Calculated properties

We ran r2SCAN with hybrid band edges on an a-Be0.9Lu0.1O0.64N0.27/GaN gate stack (remark: a learned potential made the glass; this method failed a lab check: barrier for electrons) and found that its CBO (Be0.9Lu0.1O0.64N0.27 relative to GaN) is 2.128 eV. We ran r2SCAN+rVV10 with HSE06 band edges on Pt2Si (101)/trigonal SiO2 (10-10) (remark: this method failed a lab check: a barrier's change between two metals on one substrate) and found that its electron injection barrier is 3.87 eV and its hole injection barrier is 4.00 eV. When the Sb (0001)/1L-SnSe2 contact is calculated with r2SCAN+rVV10 with HSE06 band edges (remark: this method failed a lab check: a barrier's change between two contacts, against spectra), the electron injection barrier is 0.137 eV and the hole injection barrier is 1.298 eV. When the GaN (0001)/Re3B interface is calculated with r2SCAN with HSE06 band edges (remark: this method failed its lab check), the electron injection barrier is 0.96 eV and the hole injection barrier is 2.19 eV. We ran r2SCAN with HSE06 band edges on the AlGaN2 (10-10)/Dy interface (remark: this method failed its lab check; 4f levels left out) and found that its electron injection barrier is 1.81 eV and its hole injection barrier is 2.38 eV. We ran r2SCAN with HSE06 band edges on the Si (110)/Au2Bi interface (remark: this method failed its lab check) and found that its electron injection barrier is 0.78 eV and its hole injection barrier is 0.34 eV. We ran r2SCAN+rVV10 with HSE06 band edges on Nb (110)/MgF2 (100), lattice match 2 (remark: this method failed a lab check: a barrier's change between two metals on one substrate) and found that its electron injection barrier is 2.43 eV and its hole injection barrier is 7.20 eV. We ran r2SCAN+rVV10 with HSE06 band edges on P42/mnm IrO2(100) on F-43m CdSe(110) (remark: this method failed a lab check: a barrier's change between two metals on one substrate) and found that its electron injection barrier is 0.180 eV and its hole injection barrier is 1.21 eV. When Nb (110)/SnNb2O6 (001) is calculated with r2SCAN+rVV10 with HSE06 band edges (remark: this method failed a lab check: a barrier's change between two metals on one substrate), the electron injection barrier is 0.414 eV and the hole injection barrier is 2.07 eV. We ran r2SCAN with HSE06 band edges on HfGe2 on 4H-SiC(0001) (remark: this method failed its lab check) and found that its electron injection barrier is 1.05 eV and its hole injection barrier is 2.09 eV. We ran r2SCAN+rVV10 with HSE06 band edges on Pnma Fe3C(110) on R-3m RbYS2(10-14) (remark: this method failed a lab check: a barrier's change between two metals on one substrate) and found that its electron injection barrier is 0.945 eV and its hole injection barrier is 2.28 eV. We ran r2SCAN+rVV10 with HSE06 band edges on TaN (10-10) [P-6m2]/SrAs (10-10) (remark: this method failed a lab check: a barrier's change between two metals on one substrate) and found that its electron injection barrier is 0.09 eV and its hole injection barrier is 0.48 eV. We ran r2SCAN+rVV10 with HSE06 band edges on TiAl (001)/hexagonal MoS2 (0001), lattice match 2 (remark: this method failed a lab check: a barrier's change between two metals on one substrate) and found that its electron injection barrier is 0.772 eV and its hole injection barrier is 0.674 eV. We ran r2SCAN+rVV10 with HSE06 band edges on the Pd (111)/zircon-structured HfSiO4 (100) interface and found that its electron injection barrier is 3.26 eV. When ZrOs2 on AlN(0001) is calculated with r2SCAN with HSE06 band edges (remark: this method failed its lab check), the electron injection barrier is 2.98 eV and the hole injection barrier is 2.63 eV. When PtSi on N-terminated diamond(001) is calculated with r2SCAN with HSE06 band edges (remark: this method failed its lab check), the electron injection barrier is 3.30 eV and the hole injection barrier is 2.00 eV.